Simulation summary

Formula, Symmetry, Functional, Result
BaMgB2O5, P21/c, r2SCAN with spin–orbit coupling, SOC-induced valence-band spin splitting 0.00 meV; coefficient α of the SOC-induced valence-band spin splitting 0.00 eV Å; conduction-band spin splitting 0.00 meV; k-linear conduction-band spin-splitting coefficient 0.00 eV Å
CuLaSrTe₃, Cmcm, r2SCAN with spin–orbit coupling, SOC-induced valence-band spin splitting 0.00 meV; coefficient α of the SOC-induced valence-band spin splitting 0.00 eV Å; conduction-band spin splitting 0.00 meV; k-linear conduction-band spin-splitting coefficient 0.00 eV Å
Au₃Rb₅O₂, Pbam, r2SCAN with spin–orbit coupling, SOC-induced valence-band spin splitting 0.00 meV; coefficient α of the SOC-induced valence-band spin splitting 0.00 eV Å; conduction-band spin splitting 0.00 meV; k-linear conduction-band spin-splitting coefficient 0.00 eV Å
In₂Na₂Te₃Se, C2, r2SCAN with spin–orbit coupling, SOC-induced valence-band spin splitting 11 meV; coefficient α of the SOC-induced valence-band spin splitting 0.25 eV Å; conduction-band spin splitting 0.00 meV; k-linear conduction-band spin-splitting coefficient 0.21 eV Å
C₆H₄BF₃N₂Se, P1̄, r2SCAN with spin–orbit coupling, SOC-induced valence-band spin splitting 0.00 meV; coefficient α of the SOC-induced valence-band spin splitting 0.00 eV Å; conduction-band spin splitting 0.00 meV; k-linear conduction-band spin-splitting coefficient 0.00 eV Å
Ag₂BaGeTeS₃, P1, r2SCAN with spin–orbit coupling, SOC-induced valence-band spin splitting 2 meV; coefficient α of the SOC-induced valence-band spin splitting 0.09 eV Å; conduction-band spin splitting 3 meV; k-linear conduction-band spin-splitting coefficient 0.13 eV Å
C₆H₁₆BrN, P2₁, r2SCAN with spin–orbit coupling, SOC-induced valence-band spin splitting 0.00 meV; conduction-band spin splitting 0.00 meV
Rb₄SiO₄, C2/c, r2SCAN with spin–orbit coupling, SOC-induced valence-band spin splitting 0.00 meV; coefficient α of the SOC-induced valence-band spin splitting 0.00 eV Å; conduction-band spin splitting 0.00 meV; k-linear conduction-band spin-splitting coefficient 0.00 eV Å
SnFr₂Cl₄, I4/mmm, r2SCAN with spin–orbit coupling, SOC-induced valence-band spin splitting 0.00 meV; coefficient α of the SOC-induced valence-band spin splitting 0.00 eV Å; conduction-band spin splitting 0.00 meV; k-linear conduction-band spin-splitting coefficient 0.00 eV Å
Fr3Sb, Fm-3m, r2SCAN with spin–orbit coupling, SOC-induced valence-band spin splitting 0.00 meV; coefficient α of the SOC-induced valence-band spin splitting 0.00 eV Å; conduction-band spin splitting 0.00 meV; k-linear conduction-band spin-splitting coefficient 0.00 eV Å
Be₂Tl₃NaCl₈, P3̄m1, r2SCAN with spin–orbit coupling, SOC-induced valence-band spin splitting 0.00 meV; coefficient α of the SOC-induced valence-band spin splitting 0.00 eV Å; conduction-band spin splitting 0.00 meV; k-linear conduction-band spin-splitting coefficient 0.00 eV Å
Sc₂Te₃O₉, P2₁/c, r2SCAN with spin–orbit coupling, SOC-induced valence-band spin splitting 0.00 meV; coefficient α of the SOC-induced valence-band spin splitting 0.00 eV Å; conduction-band spin splitting 0.00 meV; k-linear conduction-band spin-splitting coefficient 0.00 eV Å
C26H22Ag2F14O4S2, P-1, r2SCAN with spin–orbit coupling, SOC-induced valence-band spin splitting 0.00 meV; coefficient α of the SOC-induced valence-band spin splitting 0.00 eV Å; conduction-band spin splitting 0.00 meV; k-linear conduction-band spin-splitting coefficient 0.00 eV Å
ScN₂H₅F₂, P2₁/c, r2SCAN with spin–orbit coupling, SOC-induced valence-band spin splitting 0.00 meV; coefficient α of the SOC-induced valence-band spin splitting 0.00 eV Å; conduction-band spin splitting 0.00 meV; k-linear conduction-band spin-splitting coefficient 0.00 eV Å
Fr5CuO2Te, P4/mmm, r2SCAN with spin–orbit coupling, SOC-induced valence-band spin splitting 0.00 meV; coefficient α of the SOC-induced valence-band spin splitting 0.00 eV Å; conduction-band spin splitting 0.00 meV; k-linear conduction-band spin-splitting coefficient 0.00 eV Å
Tl₃SO₄F, P4̄3m, r2SCAN with spin–orbit coupling, SOC-induced valence-band spin splitting 0.00 meV; conduction-band spin splitting 0.00 meV